Calculated properties

| compound | symmetry | case | functional | result |
|---|---|---|---|---|
| Ta (110)/Ca₂Ga₂O₅ (110) interface | - | - | r2SCAN+rVV10 | shortest distance across 2.06 Å; interface dipole 2.34 eV |
| Be₅Hf | P6/mmm | - | optPBE-vdW | volume 10 Å³ per atom |
| Li₂MgHfO₄ | I4̄m2 | - | r2SCAN meta-GGA | theoretical least direct gap 4.36 eV; theoretical band gap with spin-orbit coupling 4.18 eV |
| Cd₂HgZnS₄ | P4̄m2 | neutral zinc antisite on the mercury site, 32-atom host supercell, chemical potentials taken from the elemental phases | r2SCAN meta-GGA | formation energy -1.5 eV |
| BeGaNS | P3m1 | temperature: 300, grain: 20 | r2SCAN meta-GGA | lattice thermal conductivity in its best direction at 300 K by the Boltzmann equation in r2SCAN 87.57 W/(m K); mean lattice thermal conductivity with one isotope of each element at 300 K by the Boltzmann equation in r2SCAN 75.63 W/(m K); share of the heat-carrying phonons' scattering that is by four-phonon collisions at 300 K by the Boltzmann equation in r2SCAN 3.8 %; free path beyond which half of the heat is carried at 300 K by the Boltzmann equation in r2SCAN 118.2 nm; lattice thermal conductivity along a at 300 K by the Boltzmann equation in r2SCAN 87.57 W/(m K); lattice thermal conductivity along b at 300 K by the Boltzmann equation in r2SCAN 87.57 W/(m K) |
| YAgSn2Se4 | P2/m | - | DFT-LDA | theoretical widest gap near the Fermi level 0.255 eV; theoretical gap between filled and empty levels 0.255 eV |
| Ag₃InGa₃(0001) surface | P6₃/mmc | 9.5-Å-thick slab | DFT (PBEsol) | work function 4.4 eV |
| AgCoSe2 | P21/m | - | r2SCAN meta-GGA | theoretical band gap 0.0 eV |
| CsZnCuSe₂ | Cmme | - | DFT (PBEsol) | formation energy -0.7 eV per atom |
| ScPdP | Pnma | - | r2SCAN meta-GGA | permittivity at 633 nm (ε1) 15; permittivity at 633 nm (ε2) 22 |
| Ibam SiSe2(110) on P21/c La2Si2O7(001) | - | - | r2SCAN+rVV10 | work of separation 0.237 J/m²; shortest distance across 2.63 Å; interface dipole -1.16 eV |
| Ba₆Pd₂Cu | C2/m | - | r2SCAN+rVV10 | layer thickness between outermost nuclei 3.36 Å; layer strain when freed 0.4 %; layer spacing in the crystal 7.28 Å; shortest contact between layers 4.60 Å |